Calculations on olivine LiMnPO4 with HSE06, on the structure from r2SCAN+U yield an ε_∞ of 2.79.